DFT results

Calculations on Cr3B4 (Immm) with r2SCAN+D3 yield a m_spin(Cr) of 1.51 Bohr magnetons.